crystal  space group  functional  conventional cell volume (Z = 2) [Å³]
HgPbSe3Sn  P21/m, #11  r²SCAN  363.8